{"compound": "trigonal SrMg2N2", "space_group": "P-3m1, no. 164", "method": "DFT-PBEsol", "cell volume [Å³]": 71.27, "number of atoms in the cell": 5}
{"compound": "cubic Cu3Sn", "space_group": "Pm-3m, no. 221", "method": "SevenNet-0 (machine-learned potential)", "cell volume [Å³]": 57.93, "number of atoms in the cell": 4}
{"compound": "rhombohedral CsCrSe2", "space_group": "R-3m, no. 166", "method": "DFT-PBEsol", "cell volume (hexagonal axes, 12 atoms) [Å³]": 301.7}
{"compound": "orthorhombic Li2AgCl3", "space_group": "Immm, no. 71", "method": "DFT-r2SCAN", "cell volume (12 atoms) [Å³]": 229.2, "volume per atom [Å³]": 19.10}
{"compound": "MgZn3O4", "space_group": "Cc", "method": "BLYP", "cell volume [Å³]": 406.6, "number of formula units Z": 4}
{"compound": "Ba6Al2O8(O2)", "space_group": "I4/m", "method": "r²SCAN+rVV10", "cell volume (Z = 2) [Å³]": 621.0}
{"compound": "monoclinic Mo3Al8", "space_group": "C2/m, no. 12", "method": "PET-MAD-S 1.6 (machine-learned potential)", "cell volume [Å³]": 328.6, "number of formula units Z": 2}
{"compound": "B20 RuGe", "space_group": "P213", "method": "DFT-r2SCAN", "cell volume [Å³]": 114.3, "number of atoms in the cell": 8}
{"compound": "monoclinic Sn2Ge3Se2Te3", "space_group": "Cm, no. 8", "method": "DFT-r2SCAN", "cell volume [Å³]": 568.4, "number of formula units Z": 2, "volume per atom [Å³]": 28.42}
{"compound": "monoclinic BeCd4Zn3O8", "space_group": "Pm, no. 6", "method": "DFT (LDA)", "cell volume [Å³]": 199.2, "number of atoms in the cell": 16}
{"compound": "In2B2P3Sb", "space_group": "R3m", "method": "BLYP", "cell volume (hexagonal axes) [Å³]": 531.2, "number of atoms in the cell": 24}
{"compound": "monoclinic SnNb2SeS4", "space_group": "P2_1/c, no. 14", "method": "r²SCAN+rVV10", "cell volume [Å³]": 691.5, "number of formula units Z": 4}
{"compound": "tetragonal Li2CoSn5", "space_group": "I-42d, no. 122", "method": "DFT-r2SCAN", "cell volume [Å³]": 790.7, "number of atoms in the cell": 32, "volume per atom [Å³]": 24.71}
{"compound": "Ni8AlSi2", "space_group": "R-3c", "method": "DFT-r2SCAN", "cell volume (hexagonal axes, 132 atoms) [Å³]": 1426}
{"compound": "tetragonal pentaniobium trisilicide", "space_group": "I4/mcm, no. 140", "method": "DFT-r2SCAN", "cell volume [Å³]": 515.2, "number of atoms in the cell": 32}
{"compound": "monoclinic Nb4Ru5Ag", "space_group": "C2/m, no. 12", "method": "BEEF-vdW", "cell volume (Z = 2) [Å³]": 322.1, "volume per atom [Å³]": 16.11}
{"compound": "Zn3CdS3Se", "space_group": "Amm2", "method": "DFT-PBE", "cell volume [Å³]": 358.4, "number of atoms in the cell": 16, "volume per atom [Å³]": 22.40}
{"compound": "monoclinic Y2C3N6", "space_group": "C2/m, no. 12", "method": "DFT-PBEsol", "cell volume (Z = 2) [Å³]": 274.3, "volume per atom [Å³]": 12.47}
{"compound": "hcp cesium", "method": "DFT-PBE", "cell volume [Å³]": 235.9, "number of atoms in the cell": 2, "volume per atom [Å³]": 117.9}
{"compound": "tetragonal K2AlH4F", "space_group": "P4/mmm, no. 123", "method": "DFT-r2SCAN", "cell volume [Å³]": 127.3, "number of formula units Z": 1}
{"compound": "SnHg2Zn3Te6", "space_group": "C2", "method": "DFT-PBEsol", "cell volume [Å³]": 611.8, "number of formula units Z": 2}
{"compound": "In3GaSe4", "space_group": "P3m1", "method": "PBE+D3(BJ)", "cell volume [Å³]": 224.1, "number of formula units Z": 1}
{"compound": "NaSrP", "space_group": "P-62m", "method": "r²SCAN+rVV10", "cell volume [Å³]": 225.5, "number of formula units Z": 3}
{"compound": "NiSnAs2O6", "space_group": "R3", "method": "r²SCAN+rVV10", "cell volume (hexagonal axes, 30 atoms) [Å³]": 413.7}